First-principles data

- Ba2Zn3F10 (C2/m): G0W0@r2SCAN calculated least direct gap by G0W0, before the exciton 8.93 eV